DFT results

At the r²SCAN+U+rVV10 level, NaMn2InBr6 (C2/c) shows an average volume per atom of 32.9 Å³ per atom.
According to r²SCAN+U, tetragonal ZnFe2F6 (P42/mnm) (T = 300 K) has a lattice thermal conductivity κL in the a direction of 6.5 W/(m K), a κL,b of 6.5 W/(m K) and a lattice thermal conductivity along [001] of 7.9 W/(m K).
According to r2SCAN, tetragonal CaPtIn6 (P4/mmm) has a Vzz at the Ca nucleus of 1.50 ×10²¹ V/m², an EFG asymmetry parameter η at the Ca site of 0.00, an absolute value of eQV_zz/h at the calcium nucleus of 1.48 MHz and a max. NQR freq. (Ca) of 0.317 MHz.
At the r²SCAN+U level, orthorhombic Ra2ZnPuO6 (Immm) shows a magnitude of the spin contribution to the plutonium magnetic moment in the presence of SOC of 1.90 Bohr magnetons.